Calculated properties

Within r²SCAN with spin–orbit coupling, n-type carriers in Bi2MgTe4 [R-3m] (remark: The undoped crystal's own electrons and holes change the coefficient by 10 μV/K or more up to 10¹⁸ per cm³ at 300 K, up to 10¹⁹ at 600 K and up to 10¹⁹ at 900 K, and the second set's often at heavier doping and lower temperature too. Those values hang on the gap, and on giving electrons and holes the same relaxation time. r2SCAN usually makes a gap too narrow. HSE06 gives these bands a gap of 0.16 eV) is found to have a Seebeck coefficient at 300 K (doping 1e+18 per cm³) of -204 μV/K, a Seebeck coefficient at 300 K (doping 1e+19 per cm³) of -96 μV/K and a Seebeck coefficient at 300 K (doping 1e+20 per cm³) of -41 μV/K. interfacial nitrogen impurity on silicon lattice sites, MoSi2(110) on Si(111) (1.95·10¹⁴ at./cm²) was studied in DFT-r2SCAN (remark: another sort of site lies lower; an idealized interface; this method failed its lab check), where its electron barrier equals 0.37 eV and its hole barrier equals 0.41 eV.